First-principles data

formula, symmetry, case, theory, remark, result
BaAu2P4, Fddd, H in an interstitial position, DD-RSH-CAM, -, (0/+1) charge transition level above the VBM 0.64 eV; (0/+1) charge transition level below the CBM 0.01 eV
cubic spinel ZnAl2S4, -, Si on the Al site, r2SCAN with HSE06 band edges, -, (0/+1) charge transition level above the VBM 2.60 eV; (0/+1) charge transition level below the CBM 0.83 eV; (−1/0) charge transition level above the VBM 2.94 eV; (−1/0) charge transition level below the CBM 0.50 eV
Sc2S3, C2/m, "Sc vacancy, 2d position, fractional coordinates 0, 0.5, 0.5", HSE06, -, (−1/+1) charge transition level above the VBM 0.76 eV; (−1/+1) charge transition level below the CBM 1.15 eV; (−3/−1) charge transition level above the VBM 0.86 eV; (−3/−1) charge transition level below the CBM 1.06 eV
C7H10Al3FNO12P3, P-1, "P vacancy, site 2i at 0.35 0.83 0.86", r2SCAN+rVV10 with HSE06 band edges, -, (+1/+2) charge transition level above the VBM 0.84 eV; (+1/+2) charge transition level below the CBM 4.35 eV; (0/+1) charge transition level above the VBM 2.55 eV; (0/+1) charge transition level below the CBM 2.63 eV; (−1/0) charge transition level above the VBM 3.57 eV; (−1/0) charge transition level below the CBM 1.62 eV
Sn3O4, P42/mbc, H in an interstitial position, r2SCAN with HSE06 band edges, -, (−1/+1) charge transition level above the VBM 1.65 eV; (−1/+1) charge transition level below the CBM 0.71 eV
CaGa2P2, P63/mmc, N on the P site, r2SCAN with HSE06 band edges, -, (−1/0) charge transition level above the VBM 0.72 eV; (−1/0) charge transition level below the CBM 0.04 eV
amorphous Al2O3, -, "Zn on Al's site, mean over sites", r²SCAN, the same calculation in HSE06 failed its lab check; a learned potential made the glass, (−1/0) charge transition level above the VBM 0.33 eV
Sr2MgMoO6, I4/m, Nb on Mo's site, HSE06, -, (−1/+1) charge transition level above the VBM 0.83 eV; (−1/+1) charge transition level below the CBM 2.71 eV
pyrite-type MgSe2, Pa-3, I on Se's site, r2SCAN with HSE06 band edges, -, (0/+1) charge transition level above the VBM 0.94 eV; (0/+1) charge transition level below the CBM 1.70 eV; (−1/0) charge transition level above the VBM 1.66 eV; (−1/0) charge transition level below the CBM 0.97 eV
Ca3WO6, R-3, "N on the O site, Wyckoff site 18f, x = 0.03, y = 0.18, z = 0.9", HSE06, further charges may be stable, (+2/+3) charge transition level above the VBM 0.45 eV; (+2/+3) charge transition level below the CBM 4.42 eV; (+1/+2) charge transition level above the VBM 1.69 eV; (+1/+2) charge transition level below the CBM 3.19 eV; (−1/+1) charge transition level above the VBM 1.92 eV; (−1/+1) charge transition level below the CBM 2.95 eV
Ga7BN8, Cm, H in an interstitial position, r2SCAN with HSE06 band edges, -, (−1/+1) charge transition level above the VBM 2.63 eV; (−1/+1) charge transition level below the CBM 0.77 eV
SrGa2O4, P21, "Si on Ga's site, site 2a at 0.22 0.67 0.72", HSE06, -, (0/+1) charge transition level above the VBM 4.75 eV; (0/+1) charge transition level below the CBM 0.06 eV
orthorhombic-I HfO2, Pbca, Al on Hf's site, DD-RSH-CAM, -, (+1/+3) charge transition level above the VBM 1.32 eV; (+1/+3) charge transition level below the CBM 5.67 eV; (−1/+1) charge transition level above the VBM 2.27 eV; (−1/+1) charge transition level below the CBM 4.72 eV
kiddcreekite (Cu6SnWS8), -, Nb on the W site, r2SCAN with HSE06 band edges, -, (−1/0) charge transition level above the VBM 0.22 eV; (−1/0) charge transition level below the CBM 1.38 eV
Cd4Te3Se, P-43m, interstitial Se, r2SCAN+rVV10 with HSE06 band edges, -, (+1/+2) charge transition level above the VBM 0.08 eV; (+1/+2) charge transition level below the CBM 1.36 eV; (0/+1) charge transition level above the VBM 0.09 eV; (0/+1) charge transition level below the CBM 1.35 eV
SrLaMgTaO6, Pc, Ti on the Ta site, DD-RSH-CAM, -, (−1/+1) charge transition level above the VBM 2.02 eV; (−1/+1) charge transition level below the CBM 5.16 eV; (−2/−1) charge transition level above the VBM 5.40 eV
Y4N2S3, Pnnm, "Mg on the Y site, Wyckoff position 4g (0.21, 0.44, 0)", HSE06, further charges may be stable, (+1/+2) charge transition level above the VBM 0.98 eV; (+1/+2) charge transition level below the CBM 1.15 eV; (−1/+1) charge transition level above the VBM 1.01 eV; (−1/+1) charge transition level below the CBM 1.11 eV
Cd4ZnTe5, R3m, Te antisite on the Zn site, DD-RSH-CAM, -, (−2/−1) charge transition level above the VBM 1.69 eV; (−2/−1) charge transition level below the CBM 0.29 eV
BaTe2O6, Cmcm, "O vacancy, site 16h at 0.24 0.11 0.04", r2SCAN with HSE06 band edges, further charges may be stable, (0/+2) charge transition level above the VBM 1.51 eV; (0/+2) charge transition level below the CBM 1.82 eV; (−2/0) charge transition level above the VBM 2.13 eV; (−2/0) charge transition level below the CBM 1.20 eV
MgZn2Se3, Cc, Mg vacancy, r2SCAN with HSE06 band edges, -, (−2/−1) charge transition level above the VBM 1.41 eV; (−2/−1) charge transition level below the CBM 1.38 eV
AgGaTeSe, Cc, F on the Se site, r2SCAN+rVV10 with HSE06 band edges, -, (−1/+1) charge transition level above the VBM 0.73 eV; (−1/+1) charge transition level below the CBM 0.56 eV
zinc-blende ZnTe, -, F on the Te site, DD-RSH-CAM, -, (−1/+1) charge transition level above the VBM 1.57 eV; (−1/+1) charge transition level below the CBM 1.23 eV
wolframite-type MgWO4, P2/c, W vacancy, r2SCAN with HSE06 band edges, further charges may be stable, (−1/+1) charge transition level above the VBM 1.82 eV; (−1/+1) charge transition level below the CBM 3.03 eV; (−2/−1) charge transition level above the VBM 2.78 eV; (−2/−1) charge transition level below the CBM 2.07 eV; (−3/−2) charge transition level above the VBM 3.67 eV; (−3/−2) charge transition level below the CBM 1.18 eV
orthorhombic MgGeN2, Pna21, Mg vacancy, HSE06, -, (−2/−1) charge transition level above the VBM 1.83 eV; (−2/−1) charge transition level below the CBM 2.31 eV
defect chalcopyrite CdAl2Te4, -, Al antisite on the Cd site, DD-RSH-CAM, further charges may be stable, (−1/+1) charge transition level above the VBM 2.36 eV; (−1/+1) charge transition level below the CBM 0.53 eV
MgZn7Se8, F-43m, "Al on the Zn site, Wyckoff position 24g (0, 0.25, 0.25)", r2SCAN with HSE06 band edges, -, (0/+1) charge transition level above the VBM 2.47 eV; (0/+1) charge transition level below the CBM 0.02 eV
Sr(OH)2, Pnma, "F on the O site, 4c site (0.39, 0.25, 0.35)", r2SCAN with HSE06 band edges, -, (−1/+1) charge transition level above the VBM 4.10 eV; (−1/+1) charge transition level below the CBM 1.82 eV
AlF3, Pm-3m, F vacancy, DD-RSH-CAM, "The perfect crystal gains by a distortion that a defect or a carrier set off in another calculation, so it is probably unstable at 0 K, and these numbers are for the undistorted form", (0/+1) charge transition level above the VBM 10.82 eV; (0/+1) charge transition level below the CBM 4.49 eV; (−1/0) charge transition level above the VBM 11.32 eV; (−1/0) charge transition level below the CBM 3.99 eV
GaAl4P5, Imm2, H in an interstitial position, DD-RSH-CAM, -, (−1/+1) charge transition level above the VBM 1.44 eV; (−1/+1) charge transition level below the CBM 1.01 eV
YBiSe3, P21/m, V on Y's site, r2SCAN+rVV10 with HSE06 band edges, -, (0/+1) charge transition level above the VBM 0.27 eV; (0/+1) charge transition level below the CBM 1.65 eV; (−1/0) charge transition level above the VBM 0.94 eV; (−1/0) charge transition level below the CBM 0.97 eV
a-O66.67Sn33.33, -, "Mg in an interstitial position, site-averaged", HSE06, this method failed its lab check; a learned potential made the glass; only 3 of 6 sites gave a value; often metastable; the carrier often lies away from the defect, (+1/+2) charge transition level above the VBM 2.85 eV; (+1/+2) charge transition level below the CBM -0.46 eV; (0/+2) charge transition level above the VBM 2.60 eV; (0/+2) charge transition level below the CBM -0.21 eV
ilmenite-type LiNbO3, R-3, F on O's site, HSE06, -, (0/+1) charge transition level above the VBM 4.32 eV; (0/+1) charge transition level below the CBM 1.18 eV; (−1/0) charge transition level above the VBM 4.39 eV; (−1/0) charge transition level below the CBM 1.11 eV